Computed values

| crystal | symmetry | functional | result |
|---|---|---|---|
| ZnSr₄ | I4/mmm | r2SCAN | unit-cell volume 446.5 Å³; number of atoms in the cell 10 |
| YLuO₃ | P3m1 | PET-OMAD-S (machine-learned potential) | unit-cell volume 66.75 Å³; number of formula units Z 1 |
| Zr2GeN4 | Pnma | r2SCAN | unit-cell volume (Z = 4) 357.6 Å³; volume per atom 12.77 Å³ |
| MgSrF2 | R-3m | r2SCAN | unit-cell volume (hexagonal axes) 227.8 Å³; number of atoms in the cell 12 |
| NbHfSr₂Se₆ | P4/mmm | r2SCAN | unit-cell volume (Z = 1) 270.4 Å³ |
| YLiK₂I₆ | Fm-3m | HSE06 | unit-cell volume 1687 Å³; number of formula units Z 4 |
| Cs3OI | Pm-3m | WC | unit-cell volume (5 atoms) 196.2 Å³; volume per atom 39.24 Å³ |
| Zn₅Ag₂Rh | I4/mmm | r2SCAN | unit-cell volume (Z = 2) 232.1 Å³; volume per atom 14.51 Å³ |